DFT results

PBEsol+DMFT predicts that CoFe$_{2}$ (Cmcm) has a coefficient of the T-linear term in the electronic heat capacity of 26.538 mJ/(mol K²). PBEsol+DMFT predicts that VMoN2 (Pmm2) has a coefficient of the T-linear term in the electronic heat capacity of 5.844 mJ/(mol K²).